## Ga3V(NO2)4(NO3)16 (space group C2)
r²SCAN+rVV10 results
cell volume V: 1906 Å³
number of atoms in the cell: 160

## Au₂GeS₃ (space group Imm2, #44)
PET-OMat-S (machine-learned potential) results
unit cell volume (12 atoms): 271.5 Å³

## SrCa5Sn3 (space group P3m1)
r2SCAN results
conventional cell volume: 332.6 Å³
number of formula units Z: 1

## Cu2Ge2Te3 (space group R-3m)
r2SCAN results
volume of the unit cell (hexagonal axes, 21 atoms): 490.8 Å³
volume per atom: 23.37 Å³

## yttrium aluminum nitride (YAl₃N₄) (space group R3m, #160)
PBEsol results
unit-cell volume (hexagonal axes, Z = 3): 290.8 Å³

## Mn₅PtSn₂ intermetallic (space group Amm2, #38)
r2SCAN results
unit cell volume: 264.8 Å³
number of formula units Z: 2

## SrTeO₄ (space group R3̄m, #166)
r2SCAN results
unit cell volume (hexagonal axes): 228.6 Å³
number of atoms in the cell: 18

## hcp In (space group P63/mmc)
SCAN results
cell volume V: 52.87 Å³
number of atoms in the cell: 2
volume per atom: 26.44 Å³

## barium silver copper fluoride (BaAgCuF₆) (space group C2, #5)
r²SCAN+U results
unit cell volume: 291.2 Å³
number of formula units Z: 2

## Cr₂CP₂ (space group R3̄m, #166)
r²SCAN+D3(BJ) results
unit cell volume (hexagonal axes): 161.3 Å³
number of atoms in the cell: 15

## rhombohedral BaTiO₃
rigid-ion Morse (force field) results
remark: doubtful
unit cell volume (hexagonal axes): 192.3 Å³
number of formula units Z: 3

## PbGe5Si2 (space group Pmm2)
GFN1-xTB (tight binding) results
cell volume V: 204.9 Å³
number of formula units Z: 1
volume per atom: 25.61 Å³

## ruthenium silicide (Ru₂Si) (space group Fm3̄m, #225)
MACE-MPA-0 (machine-learned potential) results
unit cell volume (12 atoms): 181.9 Å³

## Cr2NiIr5 (space group I4/mmm)
PET-OMat-S (machine-learned potential) results
volume of the conventional unit cell: 217.4 Å³
number of atoms in the cell: 16

## lutetium indium nitride (Lu₃InN₄) (space group I4/mmm, #139)
PET-OMAD-S (machine-learned potential) results
unit cell volume: 203.4 Å³
number of formula units Z: 2
volume per atom: 12.71 Å³

## beryllium mercury zinc sulfide (BeHgZn₃S₅) (space group R3m, #160)
r2SCAN results
conventional cell volume (hexagonal axes, 30 atoms): 590.7 Å³

## sodium scandium titanium oxide (NaScTi₂O₆) (space group Pmn2₁, #31)
HSE06 results
unit cell volume (Z = 2): 206.4 Å³

## GeHf₂C₂Sn (space group P3m1, #156)
MACE-MPA-0 (machine-learned potential) results
volume of the unit cell: 111.5 Å³
number of formula units Z: 1

## B2 MoW
MS2 results
unit cell volume: 31.10 Å³
number of formula units Z: 1

## Sc₂PdLi intermetallic (space group Immm, #71)
HISS results
unit-cell volume (8 atoms): 148.1 Å³
volume per atom: 18.51 Å³

## AlGaPAs (space group Pmm2)
MACE-MPA-0 (machine-learned potential) results
unit cell volume: 88.45 Å³
number of formula units Z: 1

## Hf₃Pd₆In intermetallic (space group P4/mmm, #123)
r2SCAN results
cell volume: 172.4 Å³
number of atoms in the cell: 10

## nickel palladium silicide (NiPdSi) (space group Pnma, #62)
r2SCAN results
unit cell volume: 149.4 Å³
number of atoms in the cell: 12

## Sc₂V₃Cu intermetallic (space group R3̄m, #166)
GAM results
cell volume (hexagonal axes): 299.9 Å³
number of atoms in the cell: 18

## hafnium tin oxide (Hf₃SnO₈) (space group P4̄m2, #115)
r²SCAN+SOC results
unit-cell volume (Z = 1): 134.4 Å³

## Ba₃Ti₃O₆(BO₃)₂ (space group P6̄2m, #189)
HSE06 results
cell volume V: 253.8 Å³
number of formula units Z: 1
volume per atom: 12.69 Å³

## zinc tin oxide (Zn₂SnO₄) (space group Cmmm, #65)
TPSS results
cell volume (Z = 2): 167.3 Å³
volume per atom: 11.95 Å³

## monoclinic Ba₂BiTaO₆
PBEsol results
cell volume V: 313.3 Å³
number of atoms in the cell: 20
volume per atom: 15.67 Å³

## ZnGa₂GeO₆ (space group R3, #146)
r2SCAN results
cell volume (hexagonal axes, 30 atoms): 293.7 Å³

## In4Al2SbAs5 (space group P3m1)
PET-OMat-S+D3(BJ) (machine-learned potential) results
unit cell volume: 330.3 Å³
number of atoms in the cell: 12

## VWS₂Se₂ (space group P3̄m1, #164)
HSE06+D3(BJ) results
unit-cell volume (Z = 2): 211.4 Å³

## ReO(CN) (space group P31m, #157)
r2SCAN results
cell volume: 153.5 Å³
number of atoms in the cell: 12